DFT results

[r2SCAN+D4] tetradymite-type Sb₂Te₂Se: magnetic moment = 0.00 μB/formula unit
[r2SCAN meta-GGA] Sr2Mo2O5 (C2/c): magnetic moment = 0.00 μB/formula unit
[r2SCAN+rVV10] BiSb₃Te₆ (R3m): magnetic moment = 0.00 μB/formula unit
[r2SCAN meta-GGA] Mn6In2B (Fm-3m): magnetic moment = 0.00 μB/formula unit
[rVV10] C₁₄H₂₆NiO₆ (P1̄): magnetic moment = 2.00 μB/formula unit
[DFT (PBEsol)] Fe₂PtCo₃Ir₂ (Pmmm) (remark: another spin order may be lower): magnetic moment = 8.08 μB/formula unit
[r2SCAN+U] A-site-ordered perovskite CaCu₃Fe₄O₁₂ (Im3̄): magnetic moment = 0.00 μB/formula unit
[r2SCAN meta-GGA] CaNiPd₄ (P6̄m2): magnetic moment = 0.00 μB/formula unit
[r2SCAN+rVV10] Cs₂K₂MgIn₂As₄ (C2/m): magnetic moment = 0.00 μB/formula unit
[DFT (PBEsol)] Mn₂Pd₈Ga (C2/m) (remark: not the ground state): magnetic moment = 9.08 μB/formula unit
[r2SCAN meta-GGA] Ca₃Fe₂O₅Br₂ (Fmm2): magnetic moment = 0.00 μB/formula unit
[r2SCAN+rVV10] MgGa2Se4 (R-3m): magnetic moment = 0.00 μB/formula unit
[r2SCAN meta-GGA] AgZnGaSe₃ (Cm): magnetic moment = 0.00 μB/formula unit
[rev-vdW-DF2] SnICl (Pca2₁): magnetic moment = 0.00 μB/formula unit
[r2SCAN meta-GGA] AgCuPdO₂ (P1): magnetic moment = 0.00 μB/formula unit
[r2SCAN+rVV10] monoclinic VTe₂: magnetic moment = 1.49 μB/formula unit